DFT results

Task: estimate the r2SCAN + SOC result for n-type carriers in Cd2SnSiAs4 in I-42m (remark: The undoped crystal's own electrons and holes change the coefficient by 10 μV/K or more up to 10¹⁹ per cm³ at 300 K, up to 10¹⁹ at 600 K and up to 10²⁰ at 900 K, and the second set's often at heavier doping and lower temperature too. Those values hang on the gap, and on giving electrons and holes the same relaxation time. r2SCAN usually makes a gap too narrow).
Answer: (S²σ/τ)_max at T = 300 K 4.6 ×10¹⁰ W/(m K² s), (S²σ/τ)_max at T = 600 K 16 ×10¹⁰ W/(m K² s) and (S²σ/τ)_max at T = 900 K 36 ×10¹⁰ W/(m K² s)